Calculated properties

Q: What does PBEsol+SOC give for damiaoite (In2Pt)?
A: The temperature coefficient of resistance (TCR) at room temperature is 0.35 % per K, the resistivity ρ at T = 77 K is 1.3 μΩ cm, the electrical resistivity ρ at room temperature of a 8 nm wire oriented along the most favourable of the three axes is 18 μΩ cm, the current-weighted MFP at room temperature is 16 nm, the Drude scattering time τ at room temperature is 14 fs and the κe (Wiedemann–Franz, 300 K) is 120 W/m·K.

Q: What does r²SCAN give for Sc3Cu3GeSi2 [P-62m]?
A: The temperature coefficient of resistance (TCR) at room temperature is 0.39 % per K, the resistivity ρ at T = 77 K is 3.6 μΩ cm, the electrical resistivity ρ at room temperature of a 8 nm wire oriented along the most favourable of the three axes is 36 μΩ cm, the current-weighted MFP at room temperature is 16 nm, the Drude scattering time τ at room temperature is 35 fs and the κe (Wiedemann–Franz, 300 K) is 25 W/m·K.

Q: What does r²SCAN give for Cu2Sc [I4/mmm]?
A: The temperature coefficient of resistance (TCR) at room temperature is 0.36 % per K, the resistivity ρ at T = 77 K is 2.1 μΩ cm, the electrical resistivity ρ at room temperature of a 8 nm wire oriented along the most favourable of the three axes is 24 μΩ cm, the current-weighted MFP at room temperature is 12 nm, the Drude scattering time τ at room temperature is 17 fs and the κe (Wiedemann–Franz, 300 K) is 58 W/m·K.

Q: What does r²SCAN give for Co2HfSi2 [I4/mmm]?
A: The temperature coefficient of resistance (TCR) at room temperature is 0.39 % per K, the resistivity ρ at T = 77 K is 1.7 μΩ cm, the electrical resistivity ρ at room temperature of a 8 nm wire oriented along the most favourable of the three axes is 16 μΩ cm, the current-weighted MFP at room temperature is 11 nm, the Drude scattering time τ at room temperature is 19 fs and the κe (Wiedemann–Franz, 300 K) is 60 W/m·K.

Q: What does r²SCAN give for PtSbS [P213]?
A: The temperature coefficient of resistance (TCR) at room temperature is 0.36 % per K, the resistivity ρ at T = 77 K is 12 μΩ cm, the electrical resistivity ρ at room temperature of a 8 nm wire oriented along the most favourable of the three axes is 130 μΩ cm, the current-weighted MFP at room temperature is 6.5 nm, the Drude scattering time τ at room temperature is 9.4 fs and the κe (Wiedemann–Franz, 300 K) is 9.8 W/m·K.

Q: What does PBEsol+SOC give for SnZnCa [P63mc]?
A: The temperature coefficient of resistance (TCR) at room temperature is 0.35 % per K, the resistivity ρ at T = 77 K is 4.9 μΩ cm, the current-weighted MFP at room temperature is 26 nm, the Drude scattering time τ at room temperature is 38 fs, the κe (Wiedemann–Franz, 300 K) is 27 W/m·K and the Drude plasma frequency is 2.2 eV.

Q: What does r²SCAN give for Heusler InAu2Y?
A: The temperature coefficient of resistance (TCR) at room temperature is 0.34 % per K, the resistivity ρ at T = 77 K is 4.8 μΩ cm, the electrical resistivity ρ at room temperature of a 8 nm wire oriented along the most favourable of the three axes is 33 μΩ cm, the current-weighted MFP at room temperature is 5.9 nm, the Drude scattering time τ at room temperature is 5.7 fs and the κe (Wiedemann–Franz, 300 K) is 35 W/m·K.

Task: estimate the r²SCAN result for LaGe [Cmcm].
Answer: temperature coefficient of resistance (TCR) at room temperature 0.35 % per K, resistivity ρ at T = 77 K 12 μΩ cm, electrical resistivity ρ at room temperature of a 8 nm wire oriented along the most favourable of the three axes 68 μΩ cm, current-weighted MFP at room temperature 3.5 nm, Drude scattering time τ at room temperature 8.5 fs and κe (Wiedemann–Franz, 300 K) 11 W/m·K

Q: What does r²SCAN give for Ni2Y3Ge3 [Cmcm]?
A: The temperature coefficient of resistance (TCR) at room temperature is 0.36 % per K, the resistivity ρ at T = 77 K is 7.6 μΩ cm, the electrical resistivity ρ at room temperature of a 8 nm wire oriented along the most favourable of the three axes is 52 μΩ cm, the current-weighted MFP at room temperature is 7.2 nm, the Drude scattering time τ at room temperature is 15 fs and the κe (Wiedemann–Franz, 300 K) is 16 W/m·K.

Task: estimate the r²SCAN result for NiSrGe3 [I4mm].
Answer: temperature coefficient of resistance (TCR) at room temperature 0.36 % per K, resistivity ρ at T = 77 K 3.3 μΩ cm, electrical resistivity ρ at room temperature of a 8 nm wire oriented along the most favourable of the three axes 33 μΩ cm, current-weighted MFP at room temperature 8.2 nm, Drude scattering time τ at room temperature 10 fs and κe (Wiedemann–Franz, 300 K) 36 W/m·K

Q: What does r²SCAN give for Ag2NdSi2 [I4/mmm]?
A: The temperature coefficient of resistance (TCR) at room temperature is 0.37 % per K, the resistivity ρ at T = 77 K is 1.9 μΩ cm, the electrical resistivity ρ at room temperature of a 8 nm wire oriented along the most favourable of the three axes is 38 μΩ cm, the current-weighted MFP at room temperature is 17 nm, the Drude scattering time τ at room temperature is 19 fs and the κe (Wiedemann–Franz, 300 K) is 57 W/m·K.

Q: What does PBEsol+SOC give for Tl2Li5 [R-3m]?
A: The temperature coefficient of resistance (TCR) at room temperature is 0.36 % per K, the resistivity ρ at T = 77 K is 4.3 μΩ cm, the electrical resistivity ρ at room temperature of a 8 nm wire oriented along the most favourable of the three axes is 36 μΩ cm, the current-weighted MFP at room temperature is 6.2 nm, the Drude scattering time τ at room temperature is 7.8 fs and the κe (Wiedemann–Franz, 300 K) is 32 W/m·K.

Task: estimate the r²SCAN result for ScS [P63/mmc].
Answer: temperature coefficient of resistance (TCR) at room temperature 0.39 % per K, resistivity ρ at T = 77 K 5.1 μΩ cm, electrical resistivity ρ at room temperature of a 8 nm wire oriented along the most favourable of the three axes 56 μΩ cm, current-weighted MFP at room temperature 6.4 nm, Drude scattering time τ at room temperature 13 fs and κe (Wiedemann–Franz, 300 K) 16 W/m·K

Q: What does PBEsol+SOC give for ZnIrNiTi [I-4m2]?
A: The temperature coefficient of resistance (TCR) at room temperature is 0.37 % per K, the resistivity ρ at T = 77 K is 1.9 μΩ cm, the electrical resistivity ρ at room temperature of a 8 nm wire oriented along the most favourable of the three axes is 6.5 μΩ cm, the current-weighted MFP at room temperature is 9.6 nm, the Drude scattering time τ at room temperature is 19 fs and the κe (Wiedemann–Franz, 300 K) is 58 W/m·K.

Task: estimate the r²SCAN result for RhMgB [P6222].
Answer: temperature coefficient of resistance (TCR) at room temperature 0.39 % per K, resistivity ρ at T = 77 K 17 μΩ cm, electrical resistivity ρ at room temperature of a 8 nm wire oriented along the most favourable of the three axes 150 μΩ cm, current-weighted MFP at room temperature 4.0 nm, Drude scattering time τ at room temperature 9.2 fs and κe (Wiedemann–Franz, 300 K) 5.8 W/m·K

Q: What does r²SCAN give for RuNb3 [Pm-3n]?
A: The temperature coefficient of resistance (TCR) at room temperature is 0.37 % per K, the resistivity ρ at T = 77 K is 3.6 μΩ cm, the electrical resistivity ρ at room temperature of a 8 nm wire oriented along the most favourable of the three axes is 35 μΩ cm, the current-weighted MFP at room temperature is 4.3 nm, the Drude scattering time τ at room temperature is 7.8 fs and the κe (Wiedemann–Franz, 300 K) is 27 W/m·K.

Q: What does r²SCAN give for B19 WIr [Pmma]?
A: The temperature coefficient of resistance (TCR) at room temperature is 0.36 % per K, the resistivity ρ at T = 77 K is 1.8 μΩ cm, the electrical resistivity ρ at room temperature of a 8 nm wire oriented along the most favourable of the three axes is 18 μΩ cm, the current-weighted MFP at room temperature is 7.8 nm, the Drude scattering time τ at room temperature is 9.3 fs and the κe (Wiedemann–Franz, 300 K) is 62 W/m·K.

Q: What does r²SCAN give for Ti2CN [R-3m]?
A: The temperature coefficient of resistance (TCR) at room temperature is 0.50 % per K, the resistivity ρ at T = 77 K is 0.59 μΩ cm, the electrical resistivity ρ at room temperature of a 8 nm wire oriented along the most favourable of the three axes is 24 μΩ cm, the current-weighted MFP at room temperature is 7.0 nm, the Drude scattering time τ at room temperature is 9.4 fs and the κe (Wiedemann–Franz, 300 K) is 56 W/m·K.